Computed values

crystal & symmetry & theory & result \\
\hline
rhombohedral Hf$_2$In$_2$N & R$\bar{3}$m & AM05 & cell volume (hexagonal axes, Z = 3) 272.5 Å³ \\
Pd5Au6 & Cmmm & r²SCAN & cell volume (Z = 2) 378.0 Å³; volume per atom 17.18 Å³ \\